| compound | symmetry | functional | distance to the next valence band of its spin [eV] |
|---|---|---|---|
| K3Ca2PuO6 | C2/m, #12 | r²SCAN | 0.00 |
| ZnNi3B4O10 | P1 | r2SCAN+U | 0.02 |
| Na2Tl3PuO6 | C2/m | r²SCAN | 0.30 |
| Na2Pb3USe6 | C2/m | r2SCAN+rVV10 | 0.09 |
| Ba2Fe2OSe2F2 | I4/mmm, #139 | r²SCAN | 0.13 |
| Ca2Mn(BO3)2 | P-1, #2 | r2SCAN+U | 0.32 |
| K4Sc3RuO8 | R-3m | r²SCAN | 0.09 |
| CsFe2Cl6 | C2, #5 | r2SCAN+U+rVV10 | 0.00 |
| La2MgMnO6 | R-3, #148 | r2SCAN+U | 0.05 |
| Ra2CeReO6 | Fm-3m | r2SCAN+U | 0.48 |
| NiAu2InO6 | C2/c, #15 | r2SCAN+U | 0.00 |
| RbCo(SO4)2 | C2/m, #12 | r2SCAN+U | 0.06 |
| CrSbO4 | I4_1md, #109 | r2SCAN+U | 0.31 |
| CuCmOS | P4/nmm | r²SCAN | 0.00 |
| CsKFe2I8 | C2/m, #12 | r2SCAN+U+rVV10 | 0.01 |
| CsCe2Cl6 | P-31m, #162 | r2SCAN+U | 0.97 |